Task: estimate the r2SCAN result for B2 Ca1 La1 Ni6 Pd2 [P6/mmm].
Answer: per-atom electron population of the occupied Pd(4d) states 9.5, occupied Pd 4d band centre relative to EF -2.81 eV, per-atom electron population of the occupied B(2p) states 2.7 and occupied B 2p band centre relative to EF -4.36 eV

Task: estimate the r2SCAN result for Bi2SiO5 [Pnma].
Answer: per-atom electron population of the occupied Bi(6s) states 1.8, VBM-referenced center of mass of the occupied Bi 6s partial DOS -8.36 eV, per-atom electron population of the occupied Bi(6p) states 1.3, VBM-referenced center of mass of the occupied Bi 6p partial DOS -4.05 eV, per-atom electron population of the occupied Si(3p) states 0.9 and VBM-referenced center of mass of the occupied Si 3p partial DOS -5.00 eV

Task: estimate the HSE06 result for Li1 Po2 Sc1 [P3̄m1].
Answer: computed band-gap energy 1.0 eV

Q: What does r²SCAN+U give for natrochalcite-type RbCu₂H₃Se₂O₁₀?
A: The EFG tensor eigenvalue Vzz for Rb is -2.08 ×10²¹ V/m², the electric field gradient asymmetry η at the rubidium nucleus is 0.46, the Rb NQCC (absolute value) is 6.70 MHz, the maximum rubidium nuclear quadrupole resonance (NQR) frequency is 3.46 MHz, the EFG tensor eigenvalue Vzz for Cu is -20.2 ×10²¹ V/m² and the electric field gradient asymmetry η at the copper nucleus is 0.32.

Q: What does r²SCAN+DMFT at 600 K with a fixed double counting give for Al1 Co3 Mn2 [P3̄m1] (double counting: fixed, bands: r2scan, kelvin: 600)?
A: The magnetic-ion contribution to the states at the poorer edge of the DMFT gap (0 if there is no gap or a wide band sets it) is 0.00 %.

Task: estimate the SevenNet-0 (machine-learned potential) result for Ir1 Nd1 Si3 [I4mm].
Answer: formation enthalpy -0.8 eV atom⁻¹

Q: What does r2SCAN give for Au2 Ca1 Ge1 Sn1 [P4/nmm]?
A: The density of states at the Fermi level is 0.35 per eV per atom.

Q: What does r²SCAN with HSE06 band edges give for a nitrogen vacancy in Ba1 N8 Si6 [Imm2] (4c (0.22, 0, 0.54))?
A: The FWHM at 300 K of the luminescence from hole capture by a centre of charge 0 is 0.60 eV.

Q: What does r2SCAN give for C2 O1 Ti3 [C2/m] (remark: metallic, and in good metals electrons carry most of the heat)?
A: The Wiedemann–Franz estimate of κe at T = 300 K is 42 W/(m·K), the bulk/shear modulus ratio is 1.43, the longitudinal elastic wave velocity (vl) is 9.75 km s⁻¹, the S-wave velocity VS is 5.86 km s⁻¹, the average sound speed v_avg is 6.48 km s⁻¹, the characteristic Debye temperature Θ is 896 K and the κ_min is 2.6 W/(m·K).

Task: estimate the r²SCAN+rVV10 result for BaSrPdAl [R3m].
Answer: optical reflectivity R at 450 nm 53 %, optical reflectivity R at 550 nm 60 %, optical reflectivity R at 633 nm 64 % and optical reflectivity R at 650 nm 64 %

Q: What does r2SCAN give for NH4Sb4F13 [I-4]?
A: The average volume per atom is 13 Å³/atom.

Q: What does HISS give for the (001) surface of Mg2SiO4 [Fddd] (8.1 Å film)?
A: The computed minimum direct energy gap is 5.846 eV.
Experiment gives bulk Mg2SiO4 (forsterite, Pnma) a band gap of 8.4 eV (single crystal).